First-principles data

## Li2GeIrO6 [R3]
DFT-r2SCAN results
unit cell volume (hexagonal axes, Z = 3): 305.7 Å³